Hf1 S8 Sn3 in P-3m1, no. 164
functional: r2SCAN+D3(BJ)
volume of the conventional unit cell: 275.8 Å³
number of formula units Z: 1

B4 Ga2 N3 P3 in P3m1, no. 156
functional: GAM
cell volume V: 140.1 Å³
number of atoms in the cell: 12

platinum diantimonide (PtSb2) in Fm-3m, no. 225
functional: r2SCAN+rVV10
volume of the unit cell: 283.7 Å³
number of formula units Z: 4

BaLaNO in R3m
functional: DFT (r2SCAN)
unit cell volume (hexagonal axes): 238.9 Å³
number of atoms in the cell: 12

KInSe2 in C2/c
functional: B3LYP
volume of the unit cell: 2191 Å³
number of atoms in the cell: 64
volume per atom: 34.24 Å³

MgGa2Se4 in R-3m
functional: rVV10
cell volume (hexagonal axes, Z = 3): 527.9 Å³
volume per atom: 25.14 Å³

2H-YCuO2 in P63/mmc
functional: r2SCAN+rVV10
unit cell volume: 121.4 Å³
number of atoms in the cell: 8
volume per atom: 15.18 Å³

Mo1 S4 Sn1 in Imma, no. 74
functional: PET-MAD-S 1.6 (machine-learned potential)
unit cell volume (24 atoms): 535.5 Å³
volume per atom: 22.31 Å³